When Ga2AlP3 (space group I-4m2) is calculated with PET-OMat-S (machine-learned potential), the volume is 21 Å³/atom.
When Rh2PbBi (space group P-6m2, hexagonal) is calculated with r²SCAN, the volume is 21 Å³/atom.